Calculations on a Ti substitutional on Sc (site 3 of 5) in Sc5InGaN7 [No. 160] (6.67% Ti-doped) with HSE06 yield a calculated largest spacing between adjacent energy levels near the Fermi level of 1.099 eV and a calculated HOMO-LUMO energy gap ΔEHL of 0.000 eV.
With r2SCAN, we obtain for WPd4Au [No. 47] a volume of 15 Å^3/atom.
With r2SCAN, we obtain for TaPt [No. 63] (-3% equibiaxial strain in (010)) a maximum distance from Ta to its first-shell neighbors of 2.878 Å and an out-of-plane strain normal to (010) of 3.036 %.
Calculations on Sc4SnC2Bi [P-6m2] with r2SCAN yield a Fermi-level density of states of 0.44 per eV per atom.
Calculations on CrN [No. 87] with r2SCAN yield a magnitude of the N quadrupole coupling constant of 0.499 MHz and a highest nuclear quadrupole resonance frequency of nitrogen of 0.469 MHz.
Calculations on Ti2Ni2InSb [I-42d] (at 300 K) with r2SCAN yield a frequency at 50% cumulative lattice thermal conductivity for 100 nm grains of 81 1/cm and a frequency at 90% cumulative lattice thermal conductivity for 100 nm grains of 133 1/cm.
With r2SCAN, we obtain for amorphous Si59Ca26B15 oxynitride with 39% N (remark: a learned potential made the glass) a dielectric constant κ (static) of 7.974.
With HSE06, we obtain for C17H15ClCuN2O2 [P-1] a max. abs. magnetic moment per Cu atom (within atomic spheres) of 0.74 Bohr magnetons.